hexagonal BN, positive charge carriers (holes) by r2SCAN+SOC -> Seebeck coefficient at 600 K and a carrier concentration of 1e+18 cm⁻³ 798 uV/K, Seebeck coefficient at 600 K and a carrier concentration of 1e+19 cm⁻³ 600 uV/K, Seebeck coefficient at 600 K and a carrier concentration of 1e+20 cm⁻³ 401 uV/K, Seebeck coefficient at 600 K and a carrier concentration of 1e+21 cm⁻³ 202 uV/K
L21 GaIr2Mn by r2SCAN -> heat of formation -0.52 eV atom⁻¹